r2SCAN+rVV10 run on C₁₂H₃₂Er₂O₂₂ (space group P1̄, No. 2) (remark: 4f levels left out) finished: E_hull = 56 meV atom⁻¹, density = 2.49 g/cm3
r²SCAN run on Ba₃Sr(C₂O₄)₄ (space group P1, No. 1) finished: E_hull = 85 meV atom⁻¹, energy of cohesion = 6.04 eV atom⁻¹, density = 3.44 g/cm3
r2SCAN+rVV10 run on C₄H₄BrKN₂O₃ (space group P2₁/c, No. 14) finished: E_hull = 87 meV atom⁻¹, energy of cohesion = 4.83 eV atom⁻¹, density = 2.22 g/cm3
r²SCAN run on Zn₂Sn₃O₈ (space group C2/m, No. 12) finished: E_hull = 107 meV atom⁻¹, energy of cohesion = 4.42 eV atom⁻¹, density = 6.35 g/cm3, formation energy per atom including spin-orbit coupling = -1.685 eV atom⁻¹
r²SCAN run on Na2AgPdCl6 (space group P1) finished: E_hull = 18 meV atom⁻¹, energy of cohesion = 2.90 eV atom⁻¹, density = 3.38 g/cm3
r2SCAN+U+rVV10 run on PbFe₂I₈ (space group C2/m, No. 12) finished: E_hull = 80 meV atom⁻¹, density = 4.83 g/cm3, formation energy per atom including spin-orbit coupling = -0.327 eV atom⁻¹
r2SCAN+U run on Fe4O5 (space group Cmcm) finished: E_hull = 68 meV atom⁻¹, density = 5.58 g/cm3
r2SCAN+rVV10 run on K₂InGaBr₄ (space group P2/m, No. 10) finished: E_hull = 103 meV atom⁻¹, energy of cohesion = 2.94 eV atom⁻¹, density = 3.55 g/cm3
r2SCAN+rVV10 run on C6H6NO8PrS (space group P-1) (remark: 4f levels left out) finished: E_hull = 206 meV atom⁻¹, density = 2.74 g/cm3
r²SCAN run on LaYGa₂O₆ (space group Pmc2₁, No. 26) finished: E_hull = 37 meV atom⁻¹, energy of cohesion = 6.04 eV atom⁻¹, density = 6.71 g/cm3
r2SCAN+rVV10 run on (ClO2)SbF6 (space group P2/c) finished: E_hull = 0.0 meV atom⁻¹, energy of cohesion = 3.17 eV atom⁻¹, density = 3.62 g/cm3, formation energy per atom including spin-orbit coupling = -1.654 eV atom⁻¹
r2SCAN+rVV10 run on BaGdCuTeSe₂ (space group Cmcm, No. 63) finished: E_hull = 31 meV atom⁻¹, energy of cohesion = 4.78 eV atom⁻¹, density = 6.27 g/cm3, formation energy per atom including spin-orbit coupling = -1.679 eV atom⁻¹